DFT results

crystal & symmetry & case & functional & remark & result \\
\hline
tetragonal lithium calcium titanium oxide Li$_2$CaTiO$_4$ & I$\bar{4}$2m & - & r²SCAN & - & depth of the self-trapped electron's level 2.12 eV; electron self-trapping energy 0.96 eV; self-trapping energy of an electron on a metal or metalloid 0.96 eV \\
tetragonal hafnium niobium oxide HfNb$_2$O$_4$ & I4$_1$/amd & at the lattice parameters of HfV$_2$O$_4$ & HSE & - & calculated band gap 0.00 eV \\
CaCrRh2 & P4/mmm & - & GGA-PBEsol & - & density of states within about 0.2 eV of the Fermi level 0.802 states/eV per atom; mean Fermi velocity 3.154 10⁵ m/s; spin polarisation near the Fermi level 35.30 %; shear modulus (Hill average) 53.63 GPa; Young's modulus (Hill average) 141.3 GPa; elastic constant C11 195.7 GPa \\
Co3Al2Si & P4/mmm & spins alternating (110) planes & GGA-PBEsol & - & density 6.531 g/cm³; mean distance to the nearest neighbour 2.390 Å \\
rhombohedral CrAu$_4$Zn$_3$ intermetallic & R$\bar{3}$m & - & r²SCAN & metallic, and in good metals electrons carry most of the heat & bulk over shear modulus 5.65; longitudinal sound speed 3.44 km/s; transverse sound speed 1.30 km/s; mean sound speed 1.48 km/s; Debye temperature 175 K; minimum lattice thermal conductivity 0.53 W/(m K) \\
C10H10N4O & Cc & - & r2SCAN+rVV10 & - & gap slope with pressure 17.7 meV/GPa; calculated gap slope with log volume -0.25 eV; calculated least direct gap slope with log volume -0.25 eV; hydrostatic bulk modulus 14.0 GPa \\
rhombohedral thallium platinum uranium oxide Tl$_2$PtU$_3$O$_{12}$ & R$\bar{3}$m & - & r2SCAN shifted to the HSE06 gap & - & refractive index at long wavelengths 2.17; electronic permittivity 4.73; refractive index at 589 nm 2.27; birefringence at long wavelengths 0.099; birefringence at 589 nm 0.110; Abbe number 17 \\
monoclinic rubidium uranium oxide Rb$_5$UO$_5$ & C2/m & - & r2SCAN+U & - & reflectance (450 nm) 6 %; reflectance (550 nm) 8 %; reflectance (633 nm) 6 %; reflectance (650 nm) 6 % \\
Mo(110) on MgCO3(10−14) (calcite structure) & - & - & r2SCAN+rVV10 with HSE06 band edges & - & electron barrier 2.27 eV \\
oP10-CrB$_4$ & - & - & r²SCAN & - & rms displacement along one axis at 0 K (Cr) 0.031 Å; rms displacement along one axis at 0 K (B) 0.052 Å \\
AlB2-type CrB2 & P6/mmm & (10-11) surface, ending in B over Cr & r²SCAN & - & outer atoms move out from slab middle (B) -0.05 Å \\
rhombohedral Sc$_2$ZnAl$_3$ intermetallic & R$\bar{3}$m & - & HSE03+SOC & - & calculated band gap 0.00 eV \\
HfTiFe3As2 & R3m & - & DD-PBE0 & - & onset of strong absorption (10 per μm) 1.281 eV; reflectance at 589 nm 54.98 %; refractive index at 589 nm 4.851; extinction coefficient at 589 nm 2.977; refractive index at 193 nm 2.090; extinction coefficient at 193 nm 2.277 \\
orthorhombic barium hafnium selenide BaHfSe$_3$ & C222$_1$ & - & HSE & - & calculated least direct gap 0.21 eV; calculated band gap with spin-orbit coupling 0.23 eV; calculated least direct gap with spin-orbit coupling 0.23 eV \\
Gd2TeO6 & P212121 & - & r²SCAN & - & shear modulus 62.0 GPa; Young's modulus 162 GPa; Poisson ratio 0.30; density 7.26 g/cm³; hydrostatic bulk modulus 137 GPa; universal anisotropy index 0.06 \\
Ba2In2O5 & P4/mmm & - & HSE06 with spin–orbit coupling & - & undoped Seebeck coefficient (a, 900 K) -275 μV/K; undoped Seebeck coefficient (c, 900 K) -881 μV/K \\